* CaF6Sn2 in Pmn21: DFT-PBE unit cell volume (Z = 2) 454.1 Å³
* MoPd2 in R-3m: MEAM (force field) volume of the conventional unit cell (hexagonal axes) 135.0 Å³, number of formula units Z 3
* Ga2PSb in Pmc21: DFT (r2SCAN) cell volume V 193.8 Å³, number of formula units Z 2, volume per atom 24.22 Å³
* NTiZr3 in C2/m: DFT (r2SCAN) unit cell volume (Z = 4) 366.4 Å³, volume per atom 18.32 Å³
* BaSr3Ni2H8 in Amm2: hybrid DFT (HSE06) unit-cell volume 423.5 Å³, number of atoms in the cell 28
* As4Cd5Mg in Ibca: r²SCAN+rVV10 cell volume 4016 Å³, number of atoms in the cell 160
* NiCuAl in Cm: MACE-MPA-0 (machine-learned potential) unit cell volume 147.2 Å³, number of atoms in the cell 12, volume per atom 12.27 Å³
* CoIrNi2Si8 in Cm: DFT-PBE volume of the conventional unit cell (24 atoms) 330.2 Å³, volume per atom 13.76 Å³
* F2Hg in Pnma: PET-MAD-S 1.6+D3(BJ) (machine-learned potential) conventional cell volume (Z = 4) 153.9 Å³
* Cu3InY4 in Im-3m: SevenNet-l3i5 (machine-learned potential) unit cell volume 366.5 Å³, number of atoms in the cell 16, volume per atom 22.90 Å³
* BCo2Ge in P-6m2: DFT (r2SCAN) unit cell volume (Z = 1) 41.52 Å³, volume per atom 10.38 Å³
* Ba2LaS5Sn in Cmc21: r²SCAN+rVV10 cell volume 1010 Å³, number of atoms in the cell 36
* NaCl-type BiTb: r²SCAN+rVV10 cell volume V (Z = 4) 249.8 Å³
* NiMnO2F2 in P2/c: r²SCAN+U unit-cell volume (12 atoms) 121.3 Å³, volume per atom 10.11 Å³
* AsBa2K2P in P-4m2: r²SCAN+D3(BJ) volume of the conventional unit cell 226.0 Å³, number of formula units Z 1
* F4KTl3 in Pm: AM05 volume of the conventional unit cell (Z = 1) 175.7 Å³, volume per atom 21.97 Å³